Calculated properties

Compound, Symmetry, Functional, Volume-specific absorption cross-section σ_abs/V of a small sphere in H₂O (400–700 nm) [μm²/μm³], Volume-specific absorption cross-section σ_abs/V of a small sphere in H₂O (700–1350 nm) [μm²/μm³]
Ag2Sn2Bi, P4/mbm, r²SCAN, 8.5, 1.9